DFT results

tetragonal Co-Rh-Pt compound CoRh₄Pt in P4/mmm / r2SCAN + SOC / magnetic polarization J (spin only): 0.51 T
MnFeCo2 in Imm2 / r2SCAN + SOC / magnetic polarization J (spin only): 2.43 T
monoclinic CoTi₄S₈ (cobalt titanium sulfide) in C2/m / r2SCAN + SOC / magnetic polarization J (spin only): 0.07 T
Ti2TaCo in P4/mmm / r2SCAN + SOC / magnetic polarization J (spin only): 0.15 T